Calculated properties

At the r²SCAN+rVV10 level, Cs2MgZnCl6 in R-3m shows an effective mass of holes in the a–b plane of 2.8 m_0 and a m*_h,∥c of 5.3 m_0.
At the DFT (r2SCAN) level, SrCaGe in Pnma (temp. 600 K) shows a phonon thermal conductivity along the a axis of 0.88 W m⁻¹ K⁻¹, a κ_L,b of 0.97 W m⁻¹ K⁻¹ and a lattice thermal conductivity along the c axis of 0.98 W m⁻¹ K⁻¹.
According to r²SCAN+rVV10 with HSE06 band edges, Al(111) on MgO(001) (rock salt structure) has an n-type SBH of 2.64 eV.
According to r²SCAN+rVV10, a-Si24.9Al15.3O34.1N25.7 (remark: a learned potential made the glass) has a dielectric constant (electronic part) of 3.20 and an ε_static of 7.70.
According to HSE03+SOC, Cr3C2 (trichromium dicarbide) in Cmcm has a D(E) averaged from about 0.4 eV below to about 0.4 eV above E_F of 0.562 states/eV per atom.
According to hybrid DFT (HSE06), Ag2BiV3S6 in P-62m has a largest sphere-integrated V moment magnitude of 1.21 Bohr magnetons and a largest sphere-integrated S moment magnitude of 0.12 Bohr magnetons.
At the r²SCAN+rVV10 level, In2PoS2 in I41md shows a calculated smallest same-k valence-to-conduction gap with SOC of 1.35 eV.
At the DFT (r2SCAN) level, Ho3Au3Sb4 in I-43d shows a m_e* of 0.29 m_0.
According to r²SCAN with spin–orbit coupling, Ag2SiTe3 in Cc (remark: The undoped crystal's own electrons and holes change the coefficient by 10 μV/K or more up to 10¹⁸ per cm³ at 600 K and up to 10¹⁹ at 900 K, and the second set's often at heavier doping and lower temperature too. Those values hang on the gap, and on giving electrons and holes the same relaxation time. r2SCAN usually makes a gap too narrow. HSE06 gives these bands a gap of 0.94 eV) has an intrinsic conductivity per relaxation time σ/τ at room temperature along the least conductive axis of 8.7e-06 ×10¹⁸ per Ω m s, an intrinsic conductivity per relaxation time σ/τ at 600 K along the least conductive axis of 0.0073 ×10¹⁸ per Ω m s and an intrinsic conductivity per relaxation time σ/τ at 900 K along the least conductive axis of 0.082 ×10¹⁸ per Ω m s.
According to WC, SrAuO2 in C2/m (-1% strain applied along the [010] axis) has a V/N of 15.5 Å³/atom.
At the r²SCAN+rVV10 level, CH5O3P in P21/c shows an electron effective mass for density of states calculations of 0.54 m_0, an effective conduction band density of states (300 K) of 1e+19 cm⁻³, a gap to the next-higher conduction band of 0.67 eV, an effective hole mass of 16 m_0, a hole DOS effective mass of 10 m_0 and an effective density of states for holes at room temperature of 8e+20 cm⁻³.
According to hybrid DFT (HSE06), O substituting for N complexed with P substituting for Si (O_{N}–P_{Si}) in β-trisilicon tetranitride in P63/m (remark: some electrons of O_N–P_Si(-4) may be the host's own; O_N–P_Si(-4) may not be converged) has a net spin moment at charge -4 of 0 Bohr magnetons.